First-principles data

| Formula | Space group | Theory | Remark | M_tot per f.u. [Bohr magnetons] |
|---|---|---|---|---|
| BaNdNbVO6 | P-421m | r2SCAN | 4f moments left out | 0.00 |